DFT results

| Compound | Space group | System | Method | Sommerfeld constant [mJ/(mol K²)] |
|---|---|---|---|---|
| VSi2 | P6_222 | same cell size and shape as HfSi2 | PBEsol+DMFT | 8.556 |
| SrCo2PAs | I4mm | - | PBEsol+DMFT | 19.635 |
| CaNiIn2 | Cmcm | - | PBEsol+DMFT | 5.192 |
| ReNiSn | P-43m | - | PBEsol+DMFT | 9.735 |
| HfNb4 | C2/m | - | PBEsol+DMFT | 19.215 |
| Co5Al4Pb | P4/mmm | - | PBEsol+DMFT | 15.90 |
| CuCN2 | Cmcm | - | PBEsol+DMFT | 4.736 |
| Hf4RhZn | P4/mmm | - | PBEsol+DMFT | 8.712 |
| W2Co3Cu | R-3m | - | PBEsol+DMFT | 38.970 |
| SnNi2AuIn2 | Cmmm | - | PBEsol+DMFT | 7.794 |
| Hf3Ti2In | Cmmm | at 6 gigapascals | PBEsol+DMFT | 19.746 |
| BaV4O9 | Pmmn | - | PBEsol+DMFT | 101.19 |
| ZrW2CrC4 | R3m | - | PBEsol+DMFT | 40.552 |
| ScPd4ZnGa2 | P4/mmm | ordered, space group P4/mmm, 67% unlike pairs | PBEsol+DMFT | 6.832 |
| NbW7 | P4/mmm | at 16 gigapascals | PBEsol+DMFT | 6.728 |
| VSnSe4 | C2/m | freestanding sheet, 2 ML | PBEsol+DMFT | 22.482 |